DFT results

## TaWRu3Co3 in P4mm
optB88-vdW results
cell volume V (Z = 1): 105.7 Å³
volume per atom: 13.21 Å³

## anatase-type SnO2 in I41/amd
PET-OMat-S (machine-learned potential) results
cell volume: 170.4 Å³
number of formula units Z: 4

## S in C2221, #20
rVV10 results
unit cell volume (8 atoms): 196.4 Å³

## Al3Cu2Pt3Ir in Pmm2, #25
r2SCAN results
cell volume: 146.4 Å³
number of formula units Z: 1

## Nb2Tl5Cl12 in C2/m, #12
r2SCAN+rVV10 results
unit cell volume (38 atoms): 1081 Å³
volume per atom: 28.45 Å³

## Pd9La2Sb3 in Cmcm, #63
r2SCAN results
unit cell volume: 1065 Å³
number of formula units Z: 4

## AgPtMo2 in Pmm2, #25
LDA results
cell volume V: 59.99 Å³
number of formula units Z: 1
volume per atom: 15.00 Å³

## AlZn2Hf5 in Fmmm, #69
PBEsol results
remark: doubtful: it relaxed to a cell whose proportions differ from the given one's by over 8%
unit-cell volume (Z = 4): 592.8 Å³

## CuAuBr6 in P3, #143
PET-OMAD-S (machine-learned potential) results
unit cell volume: 626.1 Å³
number of formula units Z: 3

## Ni7Fe2Y2La in C2, #5
r2SCAN results
unit cell volume: 359.9 Å³
number of formula units Z: 2

## β-SnSe
r2SCAN+rVV10 results
volume of the unit cell (Z = 4): 212.4 Å³
volume per atom: 26.55 Å³

## C8H12 in C2/c, #15
PET-MAD-S 1.6+D3(BJ) (machine-learned potential) results
cell volume V (80 atoms): 638.5 Å³

## W2FeMn4NaO12 in P1, #1
r2SCAN+U results
cell volume V (Z = 3): 685.2 Å³
volume per atom: 11.42 Å³

## Ga2InPAs2 in P3m1, #156
LDA results
unit-cell volume (Z = 1): 140.2 Å³

## Ga2Al3Sb4As in R3m
MACE-MPA-0 (machine-learned potential) results
unit cell volume (hexagonal axes): 860.2 Å³
number of formula units Z: 3

## TiZrO4 in Pmc21, #26
SevenNet-0 (machine-learned potential) results
unit-cell volume: 229.7 Å³
number of atoms in the cell: 12

## HgCdMgTe3 in C222, #21
r2SCAN results
unit cell volume (24 atoms): 835.8 Å³

## Ru7Mn2Mo4 in R-3m, #166
PBE results
unit cell volume (hexagonal axes): 588.9 Å³
number of atoms in the cell: 39

## NiIrGe in P63/mmc, #194
PBEsol results
unit-cell volume: 76.49 Å³
number of formula units Z: 2

## CrO in P42/mmc
PBEsol results
volume of the conventional unit cell (4 atoms): 43.34 Å³
volume per atom: 10.84 Å³

## InGaAlN3 in P3m1
PET-OMat-S (machine-learned potential) results
volume of the unit cell: 76.51 Å³
number of atoms in the cell: 6
volume per atom: 12.75 Å³

## NbO2 in Fmm2, #42
r2SCAN+D3(BJ) results
volume of the unit cell: 149.6 Å³
number of atoms in the cell: 12

## Sn2HgMgAs4 in I-4, #82
MACE-MPA-0 (machine-learned potential) results
unit cell volume (16 atoms): 464.9 Å³

## NiSiH6 in P4/mmm, #123
rev-vdW-DF2 results
unit cell volume: 67.64 Å³
number of formula units Z: 1

## Ge2PtS6 in C2/m, #12
r2SCAN+rVV10 results
cell volume: 354.9 Å³
number of atoms in the cell: 18
volume per atom: 19.71 Å³

## RhRu3 in P-6m2, #187
PET-MAD-S 1.6 (machine-learned potential) results
cell volume V: 54.23 Å³
number of formula units Z: 1

## TaScN2 in P63/mmc, #194
r2SCAN results
conventional cell volume: 85.76 Å³
number of atoms in the cell: 8

## CaPbZrTiO6 in Pm
PBEsol results
conventional cell volume: 133.2 Å³
number of formula units Z: 1

## R8 Si
Tersoff (force field) results
unit cell volume (hexagonal axes): 436.7 Å³
number of atoms in the cell: 24

## RhFeSrNaO6 in R3, #146
r2SCAN+U results
unit cell volume (hexagonal axes, 30 atoms): 345.0 Å³
volume per atom: 11.50 Å³

## GeSe in F-43m, #216
PET-OMAD-S (machine-learned potential) results
cell volume V (Z = 4): 239.3 Å³
volume per atom: 29.92 Å³

## Bi2Ni2S3Se3 in R3, #146
rev-vdW-DF2 results
unit cell volume (hexagonal axes): 663.3 Å³
number of atoms in the cell: 30
volume per atom: 22.11 Å³